[r2SCAN+rVV10] SrSmCuTe3 in Cmcm, orthorhombic: unit cell volume (Z = 4) = 721.9 Å³
[DFT (PBE)] In2GaPAs2 in Imm2, orthorhombic: unit cell volume (Z = 2) = 317.6 Å³
[DFT (PBEsol)] ZrMoW in Imma, orthorhombic: conventional cell volume = 215.4 Å³, number of atoms in the cell = 12
[r2SCAN meta-GGA] Y2AsSe in P4/mmm: volume of the conventional unit cell (Z = 1) = 96.88 Å³, volume per atom = 24.22 Å³
[DFT (PBE)] Sr5Co14C10 in Fmmm: unit cell volume (Z = 4) = 1275 Å³, volume per atom = 10.99 Å³
[r2SCAN meta-GGA] Ge14Si17P in Pm, monoclinic: unit-cell volume = 673.9 Å³, number of atoms in the cell = 32, volume per atom = 21.06 Å³
[HSE06 hybrid DFT] TiNbRu3Al in Amm2, orthorhombic: volume of the conventional unit cell (Z = 2) = 172.3 Å³, volume per atom = 14.36 Å³
[r2SCAN+rVV10] MnAl2Te4 in I-42m, tetragonal: volume of the unit cell (14 atoms) = 437.4 Å³
[DFT (PBEsol)] TlAlPAs in Cc, monoclinic: unit cell volume = 395.5 Å³, number of atoms in the cell = 16, volume per atom = 24.72 Å³
[optPBE-vdW] Sr2TiNbO6 in I4/m: unit cell volume = 256.8 Å³, number of atoms in the cell = 20
[r2SCAN meta-GGA] TaNb2C2 in C2/m, monoclinic: unit cell volume (Z = 2) = 128.9 Å³, volume per atom = 12.89 Å³
[r2SCAN meta-GGA] Mg3ZnBi in P2_1/m, monoclinic: conventional cell volume (Z = 2) = 229.8 Å³
[DFT (PBEsol)] SrYZn2Ga2 in P-3m1, trigonal: volume of the conventional unit cell (6 atoms) = 130.0 Å³
[r2SCAN meta-GGA] Sc2HfZr4 in R3m, rhombohedral: unit cell volume (hexagonal axes) = 496.2 Å³, number of atoms in the cell = 21
[SevenNet-l3i5 (machine-learned potential)] MgCuP in P6_3mc, hexagonal: volume of the conventional unit cell = 91.55 Å³, number of formula units Z = 2
[DFT (PBE)] Pb2Pd3Al in R-3m, rhombohedral: volume of the unit cell (hexagonal axes) = 348.3 Å³, number of formula units Z = 3
[MS2] ScRhCu2 in I4/mmm, tetragonal: volume of the unit cell (8 atoms) = 110.6 Å³
[DFT (PBEsol)] GaBP2 in R3m, rhombohedral: unit cell volume (hexagonal axes) = 187.5 Å³, number of formula units Z = 3
[PET-OMAD-S (machine-learned potential)] ordered Sn0.5Ge0.5As in I-42d, tetragonal (remark: doubtful: it relaxed to a cell whose proportions differ from the given one's by over 8%): unit-cell volume = 401.3 Å³, number of atoms in the cell = 16
[DFT (PBEsol)] YSc2B3N6 in C2, monoclinic: cell volume V = 305.7 Å³, number of atoms in the cell = 24
[DFT (PBE)] FeTi in Pm-3m: volume of the conventional unit cell (2 atoms) = 25.86 Å³
[vdW-DF3-opt2] ordered YSc0.5In0.5N2 in Pmmm, orthorhombic: cell volume V (8 atoms) = 107.0 Å³, volume per atom = 13.37 Å³
[SCAN] Nb4InZnC2 in P-6m2, hexagonal: volume of the unit cell (8 atoms) = 120.2 Å³, volume per atom = 15.03 Å³
[DFT (PBEsol)] NbWB2 in Amm2: volume of the unit cell = 85.53 Å³, number of atoms in the cell = 8